Simulation summary

With PET-OMAD-S (machine-learned potential), we obtain for LaInS2 [R-3m] (remark: without LO-TO splitting) a highest optical phonon frequency at Γ of 243 cm^-1. With DFT-r2SCAN, we obtain for a single copper impurity atom in YNi4As2 [P42/mnm] (remark: it replaces Ni) a ΔH_sol at saturation of 0.31 eV and a change in volume on solute incorporation of 2.1 Å³ per solute atom. Calculations on Se on the Mo site (Se_Mo) in WMoSe4 [P-6m2] with r2SCAN+rVV10 with HSE06 band edges (remark: further charges may be stable) yield a transition level ε(0/1−) measured from the VBM of 0.69 eV, a transition level ε(0/1−) measured down from the CBM of 0.72 eV, a transition level ε(1−/2−) measured from the VBM of 1.40 eV and a transition level ε(1−/2−) measured down from the CBM of 0.02 eV. With DFT-r2SCAN, we obtain for MgNbNi2 [P4/mmm] an Im ε_inter at ħω = 0.5 eV of 62, an Im ε_inter at ħω = 0.75 eV of 58, an Im ε_inter at ħω = 1 eV of 44, an Im ε_inter at ħω = 1.25 eV of 30, an Im ε_inter at ħω = 1.5 eV of 26 and an Im ε_inter at ħω = 2 eV of 16. With HSE06 + SOC, we obtain for electrons in Au2B2SeS3 [C2] a S at carrier concentration 1e+18 cm⁻³ and T = 600 K of -443 uV/K, a S at carrier concentration 1e+19 cm⁻³ and T = 600 K of -250 uV/K and a S at carrier concentration 1e+20 cm⁻³ and T = 600 K of -100 uV/K. With r2SCAN shifted to the HSE06 gap, we obtain for CaPuO2(SeO3)2 [P-1] a calculated E_onset − E_g of 0.09 eV, a direct optical absorption onset E_onset at 10 μm⁻¹ of 3.79 eV, a direct absorption coefficient at 589 nm of 0.00 per μm and an ideal solar conversion efficiency of a 0.5 micron thick PV cell without phonon-assisted absorption of 9.8 %. In experiments on ZnTe (sphalerite, F-43m), the band gap is 2.25 eV (at Γ). With GW (G₀W₀@r2SCAN), we obtain for ZnTe [P6422] a calculated energy band gap of 1.4 eV. Calculations on BaIn2Te2S2 [Cccm] with r2SCAN+rVV10 yield an rms atomic displacement of barium per Cartesian direction at 0 K of 0.045 Å, an rms atomic displacement of indium per Cartesian direction at 0 K of 0.044 Å, an rms atomic displacement of tellurium per Cartesian direction at 0 K of 0.043 Å and an rms atomic displacement of sulfur per Cartesian direction at 0 K of 0.058 Å.